r2SCAN predicts that ZrPd7Al2 (I4/mmm) has an ε′(633 nm) of 4.2 and an Im(ε) at 633 nm of 32.

r2SCAN+U+rVV10 predicts that Rb2NiBr2Cl2 (Cmmm) has an avg. Bader charge (Rb) of 0.86 e, an avg. Bader charge (Ni) of 1.04 e, an avg. Bader charge (Br) of -0.65 e and an avg. Bader charge (Cl) of -0.72 e.

r2SCAN+rVV10 shifted to the HSE06 gap predicts that K2LiInBi2 (Ibam) has a calculated onset–gap separation (E_onset − E_gap) of 0.30 eV, a direct absorption edge (α = 10 μm⁻¹) of 1.64 eV, a direct absorption coefficient at 589 nm of 35 per μm and an ideal solar conversion efficiency of a 0.5 micron thick PV cell without phonon-assisted absorption of 17.2 %.

r2SCAN+rVV10 predicts that FrAs2Se4 (P-1) has a per-atom electron population of the occupied As(4s) states of 1.9, a centroid of the occupied As 4s PDOS (E_VBM = 0) of -10.24 eV, a per-atom electron population of the occupied As(4p) states of 2.8, a per-atom electron population of the occupied Se(4p) states of 4.4 and a centroid of the occupied Se 4p PDOS (E_VBM = 0) of -2.32 eV.

r2SCAN gives SrRuO3 (P63/mmc) a site-averaged Ru spin moment (incl. induced contributions) of 1.38 Bohr magnetons.

r2SCAN gives YSnF7 (P21) a most intense Raman peak of 637 1/cm, a strongest Raman peak area as % of total spectral area of 37, a differential Raman cross section per unit volume of the strongest line of 23 ×10⁻⁹ per cm per sr, a spectrally integrated Raman efficiency (all bands) of 63 ×10⁻⁹ per cm per sr and a mean optical dielectric constant of 2.16.

r2SCAN gives Li2TcO3 (C2/c) an effective mass of electrons of 15.00 m0.

PBEsol gives RbGeSbBr6 (P312) (+2% uniaxial strain along [0001], other dimensions held) a lowest zone-center optical phonon frequency (negative if imaginary) of 13.45 1/cm, a direction-averaged optical dielectric constant of 4.000 and a static refractive index n(0) averaged over directions of 2.000.

HSE06 gives interstitial Pt (Pt_i) in zincblende carborundum (remark: further charges may be stable) a zero-phonon line (ZPL) for hole capture at q = 0 of 1.20 eV, a lattice reorganization energy λ (h⁺ capture, initial q = 0) of 0.32 eV, a mean energy of the phonons coupled to hole capture by a centre of charge 0 of 69 meV, a S (Huang–Rhys, lower bound) for h⁺ capture at q = 0 of 4.6, a classical hole capture barrier (q = 0) of 0.61 eV and an emission peak energy for radiative hole capture in charge state 0 of 0.88 eV.

r2SCAN predicts that Ba4Ti3O10 (Fmm2) has a Pugh's ductility index (B/G) of 1.88, a speed of longitudinal sound waves of 5.50 km s⁻¹, a sound velocity v_T (shear mode) of 3.07 km s⁻¹, a mean sound velocity v_m of 3.41 km s⁻¹, a θ_D of 422 K and a glass limit of κ_lat of 1.1 W/m·K.

r2SCAN predicts that MgAgGa2 (P4/mmm) has a hyperbolic bandwidth of 0.00 eV and an average interband contribution to Im(ε) in the 800–2500 nm range of 24.

HSE06 gives a Ga-on-S antisite (Ga_S) in hexagonal digallium trisulfide (site 6a at 0.0 0.35 0.87) (remark: further charges may be stable) an ε(3+/2+) − E_v of 1.03 eV, an E_c − ε(3+/2+) of 1.90 eV, an ε(2+/+) − E_v of 1.19 eV, an E_c − ε(2+/+) of 1.74 eV, an ε(+/-) − E_v of 1.56 eV and an E_c − ε(+/-) of 1.37 eV.

r2SCAN predicts that Y5BiP4 (R-3m) has a lightness (L*) of 66, a redness (a*) of 0.00, a CIELAB b* of 0.00 and a chroma in the CIE L*a*b* colour space of 0.00.

r2SCAN gives Er2CuB4O10 (P21/c) an E_form of -2.9 eV atom⁻¹.

r2SCAN gives LiP3H2 (Cc) a magnetic moment of 0.0 Bohr magnetons per atom.

r2SCAN shifted to the HSE06 gap predicts that Ca2Al2Hf2O9 (Pbcn) has a static index of refraction (electronic only) of 1.82, an ε_∞ of 3.31, a refractive index at 589 nm of 1.84, a static electronic birefringence of 0.039, a birefringence Δn at 589 nm of 0.041 and an Abbe number (ν_d) of 53.